Calculations on Cs2Na2HgSb2 (space group R-3m, rhombohedral) (on the lattice of Cs2Na2HgAs2) with BLYP+D3(BJ) yield a frequency of the lowest Γ-point optical mode (negative values denote imaginary frequencies) of 24.07 cm^-1.

Calculations on AlB4N5 (space group Imm2, orthorhombic) (+2% biaxial strain in the (001) plane) with r²SCAN yield a frequency of the lowest Γ-point optical mode (negative values denote imaginary frequencies) of 313.5 cm^-1, a Tr(κ_L)/3 at 300 K of 140.4 W/mK and a κ_l,avg (300 K, no isotope scattering) of 158.5 W/mK.

Calculations on InAl4N5 (space group R-3m, rhombohedral) (+0.8% biaxial strain in the (0001) plane) with GGA-PBEsol yield a frequency of the lowest Γ-point optical mode (negative values denote imaginary frequencies) of 117.4 cm^-1, a Tr(κ_L)/3 at 300 K of 14.56 W/mK, a lattice thermal conductivity perpendicular to the c axis at 300 K of 17.00 W/mK, a phonon thermal conductivity along the c-axis at 300 K of 9.662 W/mK and a κ_l,avg (300 K, no isotope scattering) of 14.57 W/mK.

Calculations on PtS (space group P42/mmc) with PET-MAD-S 1.6 (machine-learned potential) yield a frequency of the lowest Γ-point optical mode (negative values denote imaginary frequencies) of 106.9 cm^-1.